Computed values

| compound | space group | system | theory | result |
|---|---|---|---|---|
| TiTaC₂ | R3m, no. 160 | - | PBEsol | formation energy -0.6 eV atom⁻¹ |
| CdS | P6₃mc, no. 186 | 300 K | r2SCAN+rVV10 | ω at 50% κph accumulation (100 nm grains) 50 cm-1; ω at 90% κph accumulation (100 nm grains) 114 cm-1 |
| 4H-type SiC(101̄0) covered by Sn(100) | - | - | r2SCAN+rVV10 with HSE06 band edges | Ec − EF at the interface 1.60 eV |
| Ag₃F₄ | I4/mmm, no. 139 | - | HSE06 | calculated energy gap for one spin direction 2.45 eV |